Task: estimate the r2SCAN+U+rVV10 result for Rb$_2$MnI$_6$ [Fm-3m].
Answer: interband ε2 (3 eV) 0.87 and interband ε2 (5 eV) 0.74

Q: What does r2SCAN meta-GGA give for Mg$_5$Ge$_2$Bi$_2$ [Cmce]?
A: The interband ε2 (0.5 eV) is 29, the interband ε2 (0.75 eV) is 34, the interband ε2 (1 eV) is 22, the interband ε2 (1.25 eV) is 23, the interband ε2 (1.5 eV) is 25 and the interband ε2 (2 eV) is 27.

Q: What does r2SCAN meta-GGA give for γ-brass Ir$_2$Zn$_{11}$?
A: The interband ε2 (3 eV) is 19 and the interband ε2 (5 eV) is 10.

Task: estimate the r2SCAN meta-GGA result for Rh$_7$In$_3$ [C2/m].
Answer: interband ε2 (0.5 eV) 100, interband ε2 (0.75 eV) 77, interband ε2 (1 eV) 62, interband ε2 (1.25 eV) 56, interband ε2 (1.5 eV) 43 and interband ε2 (2 eV) 23

Q: What does r2SCAN meta-GGA give for Hf2TiPtN [P4/mmm]?
A: The interband ε2 (3 eV) is 12 and the interband ε2 (5 eV) is 9.9.

Task: estimate the r2SCAN meta-GGA result for YAu4Si2 [Cmmm].
Answer: interband ε2 (3 eV) 13 and interband ε2 (5 eV) 5.9

Q: What does r2SCAN meta-GGA give for Sr$_2$PtZn$_4$Ge$_3$ [P-4m2]?
A: The interband ε2 (0.5 eV) is 48, the interband ε2 (0.75 eV) is 23, the interband ε2 (1 eV) is 23, the interband ε2 (1.25 eV) is 19, the interband ε2 (1.5 eV) is 12 and the interband ε2 (2 eV) is 22.

Task: estimate the r2SCAN meta-GGA result for La2NiRh2 [Cmce].
Answer: interband ε2 (0.5 eV) 56, interband ε2 (0.75 eV) 47, interband ε2 (1 eV) 35, interband ε2 (1.25 eV) 31, interband ε2 (1.5 eV) 28 and interband ε2 (2 eV) 24